Simulation summary

With r2SCAN+rVV10 with HSE06 band edges, we obtain for Sr-site Li in SrMg2Bi2 in No. 164 (in the growth limit that most favours this defect) a formation energy with Fermi level at valence band top (charge 0) of 0.74 eV and a formation energy with Fermi level at valence band top (charge -1) of 0.76 eV.
Calculations on Ca2Ni4InSn3 in No. 115 with r2SCAN meta-GGA yield a unscreened plasma energy of free electrons of 4.63 eV, a least unscreened plasma energy over polarisations of 3.91 eV, a lowest plasmon of 12.59 eV, a plasmonic quality −ε1/ε2 at 633 nm of 0.50, a sunlight absorbed by an opaque piece of 37 % and a daylight through a 10 nm film of 38 %.